Task: estimate the rVV10 result for monoclinic C<sub>6</sub>H<sub>2</sub>Cl<sub>2</sub>O<sub>4</sub> (P2<sub>1</sub>/c).
Answer: unit-cell volume 338.9 Å³, number of formula units Z 2 and volume per atom 12.10 Å³

Q: What does r2SCAN+rVV10 give for C10H10N2O6 (P21/c)?
A: The unit cell volume is 490.0 Å³, the number of formula units Z is 2 and the volume per atom is 8.750 Å³.